DFT results

Task: estimate the DFT-r2SCAN result for AgAl2O2(PO4) [No. 15].
Answer: energy above hull 78 meV/atom, cohesive energy 5.56 eV/atom and density 4.02 g/cm³

Task: estimate the DFT-PBEsol result for HfCoIn5 [No. 123].
Answer: lowest optical phonon at the zone centre (negative if imaginary) 76.22 cm⁻¹

Q: What does DFT-r2SCAN give for CuAg2Zn [No. 44]?
A: The colour CIELAB (L*) is 95, the colour CIELAB (a*) is -5, the colour CIELAB (b*) is 18 and the colour CIELAB (C*) is 19.

Task: estimate the DFT-HSE06 result for the point defect Ti_{i} in PbTi3O7 [No. 11].
Answer: transition level above valence band (+4/+3) 2.74 eV, transition level below conduction band (+4/+3) 0.57 eV, transition level above valence band (+3/+2) 3.17 eV and transition level below conduction band (+3/+2) 0.14 eV

Q: What does DFT (LDA) give for the point defect Bi_{S} (site 3 of 3) in enargite-type Cu3SbS4 (1 in 16)?
A: The density of states within about 0.4 eV of the Fermi level is 0.418 states/eV per atom.

Q: What does DFT-r2SCAN give for Y2Mg3Ag9 [No. 21]?
A: The width of hyperbolic range is 0.00 eV and the mean interband ε2 from 800 to 2500 nm is 43.

Q: What does DFT-r2SCAN give for Li2Cu2PoO6 [C2/m]?
A: The distance to the next valence band of its spin is 0.05 eV.

Q: What does r2SCAN+rVV10 with HSE06 band edges give for rhombohedral NaTmS2(10-14) covered by orthorhombic LaLuO3(100) (remark: 4f levels left out)?
A: The valence offset (film less substrate) is -1.40 eV and the conduction offset (film less substrate) is 1.99 eV.

Task: estimate the DFT-r2SCAN result for LiBTiO4 [No. 82] (remark: doubtful).
Answer: hole mass (harmonic mean over directions) 4.276 m_e

Task: estimate the DFT-r2SCAN result for Y3InO6 [No. 36].
Answer: static permittivity 15.8

Q: What does DFT-r2SCAN give for Zr9Re4B [P63/mmc]?
A: The plasma frequency is 1.91 eV, the rms Fermi velocity is 2.06 ×10⁵ m/s, the resistivity times mean free path is 30.2 ×10⁻¹⁶ Ω m², the lowest plasma frequency is 1.62 eV, the highest plasma frequency is 2.39 eV and the resistivity times mean free path along best axis is 19.1 ×10⁻¹⁶ Ω m².

Task: estimate the DFT-r2SCAN result for NaGaNb(PO4)3 [No. 161].
Answer: electrons per atom (filled shells, P 3p) 1.0, band centre from the valence band top (filled shells, P 3p) -5.29 eV, electrons per atom (filled shells, O 2p) 5.0 and band centre from the valence band top (filled shells, O 2p) -3.05 eV